{"formula": "Ba2Ir2Ga2B", "sg": "C2/m", "xc": "r²SCAN", "volume per atom [A^3/atom]": 23.9}
{"formula": "Nb4GaGe", "sg": "P4/mcc", "xc": "r²SCAN", "Vzz at the Nb nucleus [×10²¹ V/m²]": -2.30, "EFG asymmetry (Nb)": 0.88, "absolute value of the nuclear quadrupole coupling constant of niobium [MHz]": 17.8, "frequency of the uppermost Nb NQR line [MHz]": 2.77, "Vzz at the Ga nucleus [×10²¹ V/m²]": 7.13, "EFG asymmetry (Ga)": 0.00}
{"formula": "Rb2CePmS4", "sg": "P2/m", "xc": "HSE06", "remark": "4f levels left out", "calculated smallest direct gap [eV]": 2.87}
{"formula": "TbFe(CN)6·4H2O", "sg": "Cmcm", "xc": "r²SCAN+rVV10", "remark": "4f levels left out", "calculated VBM–CBM gap [eV]": 0.77}
{"formula": "NiHf2N2", "sg": "I4/mmm", "xc": "r²SCAN", "volume-normalised absorption cross-section of a small spherical particle in water over 400–700 nm [μm²/μm³]": 19, "volume-normalised absorption cross-section of a small spherical particle in water over 700–1350 nm [μm²/μm³]": 12}
{"formula": "a-Hf18.6Al13.7Nb2.8O64.9", "xc": "r²SCAN+rVV10", "remark": "a learned potential made the glass", "Cahill-Pohl minimum thermal conductivity at 300 K [W m-1 K-1]": 1.0, "Cahill–Pohl κ_min in the high-temperature limit [W m-1 K-1]": 1.2, "P-wave velocity VP [km/s]": 5.21, "vT [km/s]": 2.80}
{"formula": "La2Mg2Ni15", "sg": "R-3m", "xc": "r²SCAN", "worst-axis resistivity scaling figure of merit ρ0 × λ [×10⁻¹⁶ Ω m²]": 18.7, "degree of transport spin polarisation [%]": 53}
{"formula": "SiSb", "sg": "R3m", "xc": "rVV10", "bulk elastic modulus [GPa]": 31}
{"formula": "ZnPd2In", "sg": "P4/mmm", "xc": "LDA", "volume per atom [A^3/atom]": 14.9}
{"formula": "CuCd2AlS4", "sg": "I-4", "xc": "HSE06", "calculated smallest direct gap [eV]": 2.22}
{"formula": "ScPdZn", "sg": "P-62m", "xc": "r²SCAN", "CIELAB lightness": 80, "redness (a*)": 0.00, "CIE b*": 9, "C* value in CIELAB color space": 9}
{"formula": "ScPd14Cu", "sg": "P4/mmm", "xc": "r²SCAN", "ε2^inter(3 eV)": 13, "ε2^inter(5 eV)": 6.3}